Simulation summary

r²SCAN+rVV10 shifted to the HSE06 gap gives BaSe2F10 [C2/c] a refractive index at 589 nm in a direction 4° from the a axis of 1.59, a refractive index nb at 589 nm of 1.66 and a RI at 589 nm (close to the ab-plane normal) of 1.70.

r²SCAN+rVV10 shifted to the HSE06 gap predicts that LiInNpBr6 [P-31c] has an ordinary index no at 589 nm (E ⊥ c) of 1.65 and a refractive index along the c axis at 589 nm of 1.52.

r²SCAN shifted to the HSE06 gap gives Rb2CuCr4O14·2H2O [P-1] a refractive index at 589 nm in a direction 25° from the a axis of 1.83, a 589 nm refractive index along an indicatrix axis inclined at 36° to b of 1.90 and an index of refraction at 589 nm for light polarized 33° from the c-axis of 1.98.

r²SCAN+U+rVV10 shifted to the HSE06 gap predicts that MnNa2KCl6 [P1] has an index of refraction at 589 nm for light polarized 61° from the c-axis of 1.63, a refractive index at 589 nm in a direction 39° from the a axis of 1.88 and an index of refraction at 589 nm for light polarized 31° from the c-axis of 1.91.

r²SCAN+rVV10 shifted to the HSE06 gap gives Cs3GeCl7 [P4/mbm] an ordinary index no at 589 nm (E ⊥ c) of 1.76 and a refractive index along the c axis at 589 nm of 1.75.

r²SCAN+U+rVV10 shifted to the HSE06 gap predicts that Cr2LiCs3Br9 [P-3m1] has an ordinary index no at 589 nm (E ⊥ c) of 2.07 and a refractive index along the c axis at 589 nm of 1.80.

r²SCAN shifted to the HSE06 gap predicts that Al3LaCaO7 [P2_1] has an index of refraction along a at a wavelength of 589 nm of 1.74, a refractive index nb at 589 nm of 1.75 and a refractive index along the c axis at 589 nm of 1.76.

r²SCAN shifted to the HSE06 gap gives PuSrGeO5 [C2/c] a refractive index at 589 nm nearly parallel to a* of 1.81, a refractive index nb at 589 nm of 1.83 and an index of refraction at 589 nm for light polarized 8° from the c-axis of 2.07.

r²SCAN shifted to the HSE06 gap + spin-orbit coupling predicts that PbB12H12 [P31c] has an ordinary index no at 589 nm (E ⊥ c) of 2.02 and a refractive index along the c axis at 589 nm of 2.03.

r²SCAN+rVV10 shifted to the HSE06 gap gives ZnK2RbCl5 [I4/mcm] an ordinary index no at 589 nm (E ⊥ c) of 1.65 and a refractive index along the c axis at 589 nm of 1.67.

r²SCAN+rVV10 shifted to the HSE06 gap gives SmBrClF [R3m] an ordinary index no at 589 nm (E ⊥ c) of 1.89 and a refractive index along the c axis at 589 nm of 1.86.

r²SCAN+rVV10 shifted to the HSE06 gap gives CdKSbBr6 [P312] an ordinary index no at 589 nm (E ⊥ c) of 2.16 and a refractive index along the c axis at 589 nm of 2.12.

r²SCAN+rVV10 shifted to the HSE06 gap gives Li2N8H24Te2 [P-1] a 589 nm refractive index along an indicatrix axis inclined at 24° to b of 1.76, a refractive index at 589 nm in a direction 24° from the a axis of 1.79 and an index of refraction at 589 nm for light polarized 45° from the c-axis of 2.03.

r²SCAN+rVV10 shifted to the HSE06 gap gives ThCs2I2Br4 [I4/mmm] an ordinary index no at 589 nm (E ⊥ c) of 1.91 and a refractive index along the c axis at 589 nm of 1.96.

r²SCAN+rVV10 shifted to the HSE06 gap predicts that Ni3Rb2Te4 [Fmmm] has an index of refraction along a at a wavelength of 589 nm of 3.74, a refractive index nb at 589 nm of 3.81 and a refractive index along the c axis at 589 nm of 4.16.

r²SCAN shifted to the HSE06 gap predicts that Au3K5Rb2O2 [I4/mmm] has an ordinary index no at 589 nm (E ⊥ c) of 2.17 and a refractive index along the c axis at 589 nm of 2.35.

r²SCAN+U shifted to the HSE06 gap gives MoNdBa2O6 [C2/m] a refractive index along the c axis at 589 nm of 2.26, a refractive index nb at 589 nm of 2.27 and an index of refraction for 589 nm light polarized perpendicular to the bc-plane of 2.31.

r²SCAN+U shifted to the HSE06 gap gives CuNi2(PO4)2 [P-1] an index of refraction at 589 nm for light polarized 19° from the c-axis of 1.72, a 589 nm refractive index along an indicatrix axis inclined at 24° to b of 1.81 and a refractive index at 589 nm in a direction 47° from the a axis of 1.86.

r²SCAN shifted to the HSE06 gap gives Pd2La2O5 [P4_2/m] an ordinary index no at 589 nm (E ⊥ c) of 2.45 and a refractive index along the c axis at 589 nm of 2.74.

r²SCAN+rVV10 shifted to the HSE06 gap gives Sn2As2Se5 [P-3m1] an ordinary index no at 589 nm (E ⊥ c) of 4.58 and a refractive index along the c axis at 589 nm of 6.23.

r²SCAN shifted to the HSE06 gap predicts that AgBaSeF [P4/nmm] has an ordinary index no at 589 nm (E ⊥ c) of 2.49 and a refractive index along the c axis at 589 nm of 2.39.

r²SCAN+U+rVV10 shifted to the HSE06 gap gives Mn5O9F [P1] an index of refraction for 589 nm light polarized perpendicular to the bc-plane of 2.18, a 589 nm refractive index along an indicatrix axis inclined at 31° to b of 2.74 and an index of refraction at 589 nm for light polarized 49° from the c-axis of 2.87.

r²SCAN shifted to the HSE06 gap predicts that FrLiNd2O4 [Cmcm] has an index of refraction along a at a wavelength of 589 nm of 2.01, a refractive index nb at 589 nm of 1.97 and a refractive index along the c axis at 589 nm of 2.00.

r²SCAN shifted to the HSE06 gap predicts that MgTeO4 [Pnc2] has an index of refraction along a at a wavelength of 589 nm of 1.95, a refractive index nb at 589 nm of 1.94 and a refractive index along the c axis at 589 nm of 1.93.

r²SCAN+rVV10 shifted to the HSE06 gap predicts that MgAg2Rb2Cl6 [R-3m] has an ordinary index no at 589 nm (E ⊥ c) of 1.77 and a refractive index along the c axis at 589 nm of 1.71.

r²SCAN shifted to the HSE06 gap gives Rb3LuB2O6 [P-3m1] an ordinary index no at 589 nm (E ⊥ c) of 1.69 and a refractive index along the c axis at 589 nm of 1.65.

r²SCAN shifted to the HSE06 gap predicts that UCa3P4 [P2/c] has an index of refraction at 589 nm for light polarized 30° from the c-axis of 3.28, a refractive index at 589 nm in a direction 50° from the a axis of 4.21 and a refractive index nb at 589 nm of 4.56.

r²SCAN+rVV10 shifted to the HSE06 gap predicts that ZrHfS6 [Pm] has a refractive index at 589 nm normal to the ab plane of 2.74, an index of refraction along a at a wavelength of 589 nm of 3.03 and a refractive index nb at 589 nm of 3.11.